Computed values

| formula | case | method | (+/0) thermodynamic transition level above the valence band edge [eV] | (+/0) thermodynamic transition level below the conduction band edge [eV] |
|---|---|---|---|---|
| beta-NaFeO2-type LiInSe2 | Ni incorporated on the Li sublattice | DD-RSH-CAM | 3.05 | 0.26 |